[PBE+U] Li2CoV3O10 (lithium cobalt vanadium oxide) in Pm, monoclinic: unit cell volume = 204.6 Å³, number of atoms in the cell = 16
[r2SCAN] In7Ga3 intermetallic in P-1, triclinic: unit cell volume = 246.4 Å³, number of formula units Z = 1
[PBEsol] AgAl intermetallic in P6_3/mmc, hexagonal: unit cell volume = 65.02 Å³, number of atoms in the cell = 4, volume per atom = 16.26 Å³
[r2SCAN] Ca4Ir2N4PtRu in Fmmm, orthorhombic: unit cell volume (Z = 4) = 795.5 Å³, volume per atom = 16.57 Å³
[MACE-MPA-0 (machine-learned potential)] MgPdCuGe in F-43m: unit cell volume = 242.8 Å³, number of formula units Z = 4
[HSE12s] NbRu2In intermetallic in I4/mmm, tetragonal: unit cell volume (Z = 2) = 124.8 Å³, volume per atom = 15.61 Å³
[r2SCAN+rVV10] AgCd2GaTe4 (silver cadmium gallium telluride) in I-42m, tetragonal: unit cell volume = 518.6 Å³, number of atoms in the cell = 16, volume per atom = 32.41 Å³
[r2SCAN] SrCo2Al9 intermetallic in I4_1/amd, tetragonal: unit cell volume = 770.4 Å³, number of atoms in the cell = 48
[rVV10] AlCl4In3O4 in Fmm2, orthorhombic: unit cell volume = 901.9 Å³, number of formula units Z = 4
[r2SCAN+rVV10] Ca2SnPBr5 in P3m1: unit cell volume (Z = 1) = 280.9 Å³, volume per atom = 31.21 Å³
[HSE06] CaCu2Se4Si in I-42m, tetragonal: unit cell volume = 375.9 Å³, number of atoms in the cell = 16, volume per atom = 23.49 Å³
[PET-MAD-S 1.6 (machine-learned potential)] AlInN2 in P-4m2: unit cell volume = 51.09 Å³, number of formula units Z = 1
[HSE06] MgPbSn2Te4 (magnesium lead tin telluride) in P2/m, monoclinic: unit cell volume (Z = 1) = 251.3 Å³
[r2SCAN] palladium diphosphide (PdP2) in Pa-3, cubic: unit cell volume (12 atoms) = 188.8 Å³, volume per atom = 15.73 Å³
[r2SCAN+U] Ni3HfO5 (nickel hafnium oxide) in P2_1/c, monoclinic: unit cell volume (Z = 8) = 741.6 Å³
[HSE06+D3(BJ)] copper(I) sulfide (Cu2S) in C2/m, monoclinic: unit cell volume = 166.6 Å³, number of atoms in the cell = 12, volume per atom = 13.89 Å³